Computed values

Compound	Symmetry	Case	Theory	Calculated band gap Eg [eV]
PdGaSb	F-43m	-	r2SCAN meta-GGA	0.00
Zr3Co2Ga4	C2/m	(110) slab, 14.9 Å thick film	DFT-LDA	0.00